First-principles data

With r2SCAN, we obtain for triclinic AgCu3In4Te8 in P1, No. 1 a phonon-induced slope of E_g(T) at 300 K without thermal expansion of -0.10 meV/K, an electron-phonon zero-point renormalization of the band gap (fixed lattice) of -15 meV and a phonon-induced band gap shift at 300 K (fixed lattice, including zero-point motion) of -40 meV.

With r2SCAN, we obtain for orthorhombic Hf2MgO5 in Cmcm, No. 63 a temperature coefficient of the band gap at 300 K of -0.96 meV/K, a zero-point renormalization of the band gap of -543 meV, a band-gap renormalisation ΔE_g at T = 300 K of -704 meV, a thermal shift of the energy gap on going from 0 to 300 K of -161 meV and a ⟨ε_∞⟩ of 3.60.

With r2SCAN, we obtain for olivine-type dicalcium germanate a phonon-induced slope of E_g(T) at 300 K without thermal expansion of -0.82 meV/K, an electron-phonon zero-point renormalization of the band gap (fixed lattice) of -565 meV and a phonon-induced band gap shift at 300 K (fixed lattice, including zero-point motion) of -694 meV.

With r2SCAN, we obtain for triclinic hafnium titanate (HfTiO4) in P-1, No. 2 a phonon-induced slope of E_g(T) at 300 K without thermal expansion of -0.57 meV/K, an electron-phonon zero-point renormalization of the band gap (fixed lattice) of -631 meV and a phonon-induced band gap shift at 300 K (fixed lattice, including zero-point motion) of -721 meV.

With r2SCAN, we obtain for tetragonal AZTS (Ag2ZnSnS4) in I-42m, No. 121 a slope of E_g(T) at 300 K from lattice expansion alone of 0.00 meV/K, a lattice expansion contribution to the zero-point renormalization of the band gap of -7 meV and an implicit (lattice dilation) shift of E_g at 300 K from its static-lattice value of -4 meV.

Calculations on anhydrite (anhydrous calcium sulfate) in Cmcm, No. 63 with r2SCAN yield a phonon-induced slope of E_g(T) at 300 K without thermal expansion of -1.26 meV/K, an electron-phonon zero-point renormalization of the band gap (fixed lattice) of -745 meV and a phonon-induced band gap shift at 300 K (fixed lattice, including zero-point motion) of -959 meV.

Calculations on Ba3MgNb2O9 in P-3m1 with r2SCAN yield a temperature coefficient of the band gap at 300 K of -0.47 meV/K, a zero-point renormalization of the band gap of -469 meV, a band-gap renormalisation ΔE_g at T = 300 K of -532 meV, a thermal shift of the energy gap on going from 0 to 300 K of -63 meV and a ⟨ε_∞⟩ of 4.50.

Calculations on orthorhombic Mg3MoN4 in Pmn2_1, No. 31 with r2SCAN yield a temperature coefficient of the band gap at 300 K of -0.59 meV/K, a zero-point renormalization of the band gap of -437 meV, a band-gap renormalisation ΔE_g at T = 300 K of -534 meV, a thermal shift of the energy gap on going from 0 to 300 K of -97 meV and a ⟨ε_∞⟩ of 4.90.

Calculations on rock-salt MgSe in Fm-3m with r2SCAN yield a slope of E_g(T) at 300 K from lattice expansion alone of -0.10 meV/K, a lattice expansion contribution to the zero-point renormalization of the band gap of -13 meV and an implicit (lattice dilation) shift of E_g at 300 K from its static-lattice value of -34 meV.

Calculations on AlSiP in R3m with r2SCAN yield a slope of E_g(T) at 300 K from lattice expansion alone of 0.01 meV/K, a lattice expansion contribution to the zero-point renormalization of the band gap of 5 meV and an implicit (lattice dilation) shift of E_g at 300 K from its static-lattice value of 6 meV.

With r2SCAN, we obtain for cubic O8Sr6Ti in Fm-3m, No. 225 a slope of E_g(T) at 300 K from lattice expansion alone of -0.22 meV/K, a lattice expansion contribution to the zero-point renormalization of the band gap of -41 meV and an implicit (lattice dilation) shift of E_g at 300 K from its static-lattice value of -83 meV.